First-principles data

MgNi3 (space group R-3m) | r²SCAN | density of states at the Fermi level 0.76 per eV per atom
AsGaHf4N2 (space group P-6m2) | r²SCAN | density of states at the Fermi level 0.33 per eV per atom
NiRhCu6 (space group P4/mmm) | r²SCAN | density of states at the Fermi level 0.69 per eV per atom
ordered LaNiGe0.5Si0.5 (space group P-6m2) | r²SCAN | density of states at the Fermi level 0.98 per eV per atom
Bi2LaZn (space group P4/nmm) | r²SCAN+rVV10 | density of states at the Fermi level 0.38 per eV per atom
Ag12Ga6Al (space group R-3) | r²SCAN | density of states at the Fermi level 0.26 per eV per atom
AlAu2EuSi (space group P4/nmm) | r²SCAN | density of states at the Fermi level 0.50 per eV per atom
Al3Cu2HfPdZr2 (space group Amm2) | r²SCAN | density of states at the Fermi level 0.41 per eV per atom
Ca2N4NbTi (space group P2/m) | r²SCAN | density of states at the Fermi level 0.24 per eV per atom
La3SbSe2 (space group Immm) | r²SCAN+rVV10 | density of states at the Fermi level 0.49 per eV per atom
AuGe2Rh (space group R-3m) | r²SCAN | density of states at the Fermi level 0.58 per eV per atom
In5Pd4Sr2 (space group Fmmm) | r²SCAN | density of states at the Fermi level 0.52 per eV per atom
LaSiTi (space group P4/nmm) | r²SCAN | density of states at the Fermi level 0.50 per eV per atom
HfNi3Sc2 (space group Cmmm) | r²SCAN | density of states at the Fermi level 0.73 per eV per atom
Pd2PtSi (space group Fmmm) | r²SCAN | density of states at the Fermi level 0.19 per eV per atom
CoCuLa2 (space group P2_1/m) | r²SCAN | density of states at the Fermi level 0.68 per eV per atom